First-principles data

At the r2SCAN meta-GGA level, Li4Ni3Zn3 [P4/mmm] (remark: the magnetic order is undecided) shows a total magnetic moment of 0.27 μB/formula unit.